First-principles data

CaNiSiGe$_{2}$ (I4mm), in the unit cell of CaPtSiGe$_{2}$
functional: r2SCAN
bulk resistivity at room temperature: 26 μΩ·cm

Au$_{2}$HgSiSe$_{3}$Te (Cm), in the unit cell of Ag$_{2}$HgSiSe$_{3}$Te
functional: HSE06
remark: doubtful
calculated E$_{gap}$: 0.4 eV

NaAgPuS$_{3}$ (P2$_{1}$/m)
functional: r2SCAN
convex hull distance ΔE$_{hull}$: 21 meV/atom
E$_{coh}$ per atom: 3.99 eV atom⁻¹
crystal density: 5.50 g/cm³
formation energy per atom including spin-orbit coupling: -1.327 eV atom⁻¹

Ag45Bi30As2 (P-1)
functional: a learned potential, on a structure that the potential relaxed and DFT didn't
MLIP-relaxed volume (no DFT relaxation): 23.61 Å3/atom
MLFF formation energy E$_{form}$ of the MLFF-optimised structure without DFT re-optimisation: 0.031 eV atom⁻¹
ΔE$_{MLIP}$ vs. competing phases (MLIP-relaxed, not DFT-relaxed): 31 meV/atom